Computed values

* Ti<sub>2</sub>Ni<sub>4</sub>GaAl [#123]: r2SCAN interband imaginary permittivity ε″ at 0.5 eV 35, interband imaginary permittivity ε″ at 0.75 eV 43, interband imaginary permittivity ε″ at 1 eV 26, interband imaginary permittivity ε″ at 1.25 eV 13, interband imaginary permittivity ε″ at 1.5 eV 10, interband imaginary permittivity ε″ at 2 eV 17